Simulation summary

SevenNet-l3i5 (machine-learned potential) gives Sc4GaN5 in I4/mmm a cell volume V of 225.1 Å³ and a number of atoms in the cell of 20.
r2SCAN+rVV10 predicts that iodic anhydride (I₂O₅) in P2₁/c has a cell volume V of 418.9 Å³ and a number of atoms in the cell of 28.
PET-MAD-S 1.6 (machine-learned potential) gives BaPtSn₃ in I4mm a cell volume V (10 atoms) of 271.2 Å³ and a volume per atom of 27.12 Å³.
r2SCAN gives AgPdF₆ in P1̄ a cell volume V of 106.1 Å³ and a number of formula units Z of 1.
r2SCAN gives KTiO2F in P4/mmm a cell volume V (Z = 1) of 60.90 Å³.
r2SCAN predicts that ZrZnSi in P6̄2m has a cell volume V of 148.5 Å³ and a number of formula units Z of 3.
MACE-MPA-0 (machine-learned potential) gives pyrochlore Sc2Si2O7 in Fd-3m a cell volume V of 823.3 Å³ and a number of atoms in the cell of 88.
PBEsol, at 300 K with vibrations, on the crystal relaxed again in that predicts that hexagonal cadmium(II) selenide has a cell volume V (Z = 2) of 113.1 Å³.
PBE predicts that LaSH in P4/nmm has a cell volume V (Z = 2) of 109.1 Å³.
r2SCAN predicts that BPH in P3m1 has a cell volume V of 67.44 Å³ and a number of atoms in the cell of 6.
r2SCAN+D3(BJ)-ATM gives C₆H₄F₄Br₂P₂ in P1̄ a cell volume V of 282.8 Å³ and a number of atoms in the cell of 18.
r2SCAN gives MgCdHg₃Te₅ in R3m a cell volume V (hexagonal axes, 30 atoms) of 1053 Å³.
TM predicts that Ba₂La₂O₂Se₃ in C2/m has a cell volume V of 489.8 Å³, a number of atoms in the cell of 18 and a volume per atom of 27.21 Å³.
MACE-MPA-0 (machine-learned potential) gives Sr2LaTaO6 in C2/m a cell volume V (Z = 2) of 311.2 Å³.
PBEsol gives GeSiO₄ in Fmmm a cell volume V of 934.0 Å³ and a number of formula units Z of 8.
PET-OMat-S (machine-learned potential) predicts that iridium(IV) fluoride (IrF₄) in Fdd2 has a cell volume V (40 atoms) of 551.8 Å³.